Computed values

1. KMn4As3 (space group P4/mmm, no. 123): hybrid DFT (HSE06) theoretical E_g 1.17 eV
2. Li2FeP2S6 (space group P312): DFT-PBEsol a 5.929 Å, c 6.465 Å
3. MgMn(HF2)2F2 (space group P4/mnc, no. 128): PBE0 theoretical direct band gap 6.36 eV, volumetric mass density 2.66 g/cc
4. Rb (space group Im-3m), -0.8% biaxial strain in the (001) plane: DFT (LDA) (remark: doubtful: the k-mesh, or the interpolation on it, may be too coarse) E_strain -0.423 meV/atom, half-trace of the in-plane stress tensor (compression negative) 0.044 GPa
5. SrCuSb (space group P6_3/mmc, no. 194): DFT (r2SCAN) V/N 26.1 A^3/atom
6. LaBiMn2O6 (space group R32, no. 155), u: 10.0, double counting: following, kelvin: 600: PBEsol+DMFT at 600 K with U = 10 eV magnetic-ion character at the poorer band edge in DMFT, set to 0 if gapless or if a wide band determines the gap 0.0 %
7. Mo2HF7 (space group I4_1md, no. 109): r2SCAN+U V/N 16.8 A^3/atom
8. Mg3Ta2B10 (space group P6/mmm, no. 191): DFT-PBE volumetric mass density 6.34 g/cc, energy above the lowest-energy combination of other phases -61 meV/atom, atomization energy per atom 5.95 eV per atom, density of states at the Fermi energy 0.23 per eV per atom
9. copper silver sulfide (AgCuS) (space group Cmcm, no. 63), element: Cu: PET-OMAD, harmonic (on a structure that the potential relaxed and DFT didn't) frequency of the softest zone-centre optic mode with a machine-learning interatomic potential (negative when imaginary) 41 1/cm, MLIP highest zone-center phonon frequency without the non-analytical correction 316 1/cm, wavenumber of the largest imaginary mode from a machine-learned force field (written as negative, 0 if absent) 0 1/cm, maximum phonon frequency (machine-learning potential) 377 1/cm, ⟨ω_ph⟩ (ML potential) 163 1/cm
10. W3MoS3Se5 (space group P3m1, no. 156), uniaxial strain ε = -1% along [11-20]: PBE+D3(BJ) theoretical direct band gap 1.313 eV
11. alpha-BeH2 (space group Ibam): diffusion Monte Carlo on cohesion (with LDA's fixed nodes) atomisation energy per atom calculated with diffusion QMC 2.80 eV per atom
12. Cs3BaF5 (space group R3m, no. 160): DFT (r2SCAN) volumetric mass density 4.59 g/cc, atomization energy per atom 4.19 eV per atom
13. CoSeI (space group Pmmn, no. 59): r2SCAN+rVV10, from the optical spectrum intraband plasma energy ħω_p 2.03 eV
14. KMnVF6 (space group Imma): r2SCAN+U magnetic moment 0.00 μB per atom
15. Li3TaS4 (space group Pmn21): r2SCAN+rVV10 enthalpy of formation -1.35 eV per atom
16. PbInCl3 (space group R3c, no. 161): r2SCAN+rVV10 lowest optical phonon frequency ω_opt(Γ) 37 1/cm, highest Γ-point phonon frequency including LO–TO splitting 237 1/cm, average polar-mode frequency ⟨ω⟩ 68 1/cm
17. RbLa2CuTeSe3 (space group Cmcm, no. 63): hybrid DFT (HSE06) theoretical E_g 1.99 eV
18. Na3Fe2O5 (space group P1, no. 1): r2SCAN+U largest local moment 3.92 μB, magnetization 0.43 T, energy by which FM order is favored over the best competing order -25 meV per magnetic atom
19. LiMgGa2 (space group I4/mmm, no. 139): DFT (r2SCAN) planar-surface α_s 17 %, −ε_1/ε_2 at 250 nm 1.64, reflectivity R(λ = 250 nm) 71 %, visible light transmission (VLT) at 10 nm film thickness 30 %, polarization contrast in reflectance at 250 nm 6 points, intermediate-to-maximum principal plasma frequency ratio 1
20. ordered In0.5Al0.5Sb (space group P-4m2, no. 115): r2SCAN+rVV10 magnetic moment 0.00 μB per atom
21. LaPtP (space group I4_1md, no. 109): DFT (r2SCAN) volumetric mass density 9.52 g/cc, energy above the lowest-energy combination of other phases 5 meV/atom, atomization energy per atom 5.88 eV per atom, density of states at the Fermi energy 0.42 per eV per atom
22. Ba2RhIrN2 (space group C2/m, no. 12): r2SCAN+rVV10 volumetric mass density 7.42 g/cc, energy above the lowest-energy combination of other phases 47 meV/atom, atomization energy per atom 5.23 eV per atom
23. AgCuVF8 (space group P-1): r2SCAN+U magnetization 0.00 T
24. TiP2S7 (space group Fdd2, no. 43): DFT (r2SCAN) volumetric mass density 1.73 g/cc, energy above the lowest-energy combination of other phases -3 meV/atom, atomization energy per atom 3.85 eV per atom
25. face-centered cubic gold, biaxially strained by +1% in the (001) plane: DFT-PBE (remark: doubtful) E_strain -0.480 meV/atom
26. pyrochlore Tb2Mn2O7: r2SCAN+U V/N 11.2 A^3/atom
27. MgMo3S4 (space group P-1, no. 2): DFT (r2SCAN) volumetric mass density 5.16 g/cc, energy above the lowest-energy combination of other phases -16 meV/atom, atomization energy per atom 4.79 eV per atom
28. Fr3AlCl6 (space group C2/c, no. 15): r2SCAN+rVV10 volumetric mass density 4.62 g/cc, energy above the lowest-energy combination of other phases 14 meV/atom
29. Ca2TiO4 (space group P4_2/ncm, no. 138): DFT (r2SCAN) magnetic moment 0.00 μB per atom
30. sodium tetrathioantimonate (Na3SbS4) (space group I-42m, no. 121): DFT (r2SCAN) volumetric mass density 2.31 g/cc, energy above the lowest-energy combination of other phases 37 meV/atom, atomization energy per atom 3.10 eV per atom
31. CsBSe3 (space group P2_1/c, no. 14): r2SCAN+rVV10 magnetic moment 0.00 μB per atom
32. Th6SiP7 (space group R3, no. 146): DFT (r2SCAN) planar-surface α_s 55 %, −ε_1/ε_2 at 633 nm 0.00, reflectivity R(λ = 633 nm) 45 %, visible light transmission (VLT) at 10 nm film thickness 28 %, polarization contrast in reflectance at 633 nm 3 points, intermediate-to-maximum principal plasma frequency ratio 1